DFT results

Formula; Space group; Theory; per-atom electron population of the occupied Ta(5d) states; Ta 5d-band center vs. E_F (occupied states) [eV]; per-atom electron population of the occupied V(3d) states; V 3d-band center vs. E_F (occupied states) [eV]; per-atom electron population of the occupied Rh(4d) states; Rh 4d-band center vs. E_F (occupied states) [eV]
TaVRhIr; I-4m2; r2SCAN; 3.9; -3.09; 3.8; -2.01; 8.2; -3.16